ZnHg2Cd2S5 in I-4m2 was studied in SevenNet-l3i5+D3(BJ) (machine-learned potential), where its cell volume V (20 atoms) equals 485.8 Å³ and its volume per atom equals 24.29 Å³.
PtNiBa2S6 in P3m1 was studied in PET-OMAD-S (machine-learned potential), where its cell volume V equals 216.9 Å³ and its number of atoms in the cell equals 10.
beta-MnNi was studied in r2SCAN meta-GGA, where its cell volume V (Z = 1) equals 24.94 Å³ and its volume per atom equals 12.47 Å³.
Cd2Al4Ca3 in P-62m was studied in DFT (PBEsol), where its cell volume V equals 205.0 Å³, its number of atoms in the cell equals 9 and its volume per atom equals 22.78 Å³.
Within r2SCAN+SOC, AlNb2 in Fmmm is found to have a cell volume V of 207.8 Å³ and a number of formula units Z of 4.
SrZrO3 in Pnma was studied in r2SCAN meta-GGA, where its cell volume V equals 277.8 Å³, its number of atoms in the cell equals 20 and its volume per atom equals 13.89 Å³.
Within MACE-MPA-0 (machine-learned potential), Cu2MgSiSSe3 in Cm is found to have a cell volume V of 346.8 Å³, a number of atoms in the cell of 16 and a volume per atom of 21.67 Å³.
AgCuNi2 in Amm2 was studied in DFT (PBEsol), where its cell volume V equals 194.4 Å³, its number of formula units Z equals 4 and its volume per atom equals 12.15 Å³.
Ga2S3 in I41md was studied in PET-OMat-S (machine-learned potential), where its cell volume V (20 atoms) equals 507.3 Å³.
Zn3Pd12Nb in P4/mmm was studied in r2SCAN meta-GGA, where its cell volume V equals 235.8 Å³ and its number of atoms in the cell equals 16.
AgRhMg6 in I4/mmm was studied in PET-OMat-S (machine-learned potential), where its cell volume V (Z = 2) equals 311.5 Å³ and its volume per atom equals 19.47 Å³.
Within r2SCAN+D4, AlPBr4Cl4 in P-4m2 is found to have a cell volume V of 299.6 Å³ and a number of atoms in the cell of 10.
MoNb6Ta2 in P-1 was studied in r2SCAN meta-GGA, where its cell volume V (Z = 1) equals 159.4 Å³ and its volume per atom equals 17.71 Å³.
GaCdSbS in R3m was studied in optPBE-vdW, where its cell volume V (hexagonal axes, Z = 3) equals 340.9 Å³ and its volume per atom equals 28.41 Å³.
Ni3Pd2Co2 in Imm2 was studied in PET-OMat-S (machine-learned potential), where its cell volume V (Z = 2) equals 170.8 Å³.
TaSrKO4 in I4mm was studied in r2SCAN meta-GGA, where its cell volume V (Z = 2) equals 205.7 Å³.
Within r2SCAN+U, CoTeO3 in Pnma is found to have a cell volume V (Z = 4) of 243.2 Å³.
Within r2SCAN+rVV10, Sc2Y2O in P4/mmm is found to have a cell volume V of 108.1 Å³ and a number of atoms in the cell of 5.
Within vdW-DF2, BiVO8Se2 in P21/c is found to have a cell volume V (96 atoms) of 1443 Å³ and a volume per atom of 15.03 Å³.
Pt4La3Li4 in Immm was studied in r2SCAN meta-GGA, where its cell volume V (22 atoms) equals 447.7 Å³.
VFeGa in I4mm was studied in DFT (PBEsol), where its cell volume V equals 72.59 Å³ and its number of atoms in the cell equals 6.
C6H8Br4Hg2N2 in P-1 was studied in r2SCAN+D3(BJ), where its cell volume V equals 335.4 Å³ and its number of atoms in the cell equals 22.
Within r2SCAN+rVV10, Ba2OSe in P3121 is found to have a cell volume V of 396.0 Å³ and a number of formula units Z of 3.
Nb2Ti2C3Br2 in P-3m1 was studied in vdW-DF3-opt2, where its cell volume V (Z = 1) equals 127.9 Å³.